{"compound": "(0 0 1)-oriented monoclinic Ba2FeO4 surface", "space_group": "P2_1/c", "system": "Ba termination above O", "method": "r2SCAN+U", "calculated gap at face [eV]": 1.10}
{"compound": "(1 0 0)-oriented tetragonal perovskite TiSnO3 surface", "system": "a half layer of SnO termination above TiO2", "method": "r²SCAN", "calculated gap at face [eV]": 1.25}
{"compound": "(1 0 -1)-oriented monoclinic C8H4O4Sn surface", "space_group": "C2", "system": "O termination above HO", "method": "r2SCAN+rVV10", "calculated gap at face [eV]": 2.63}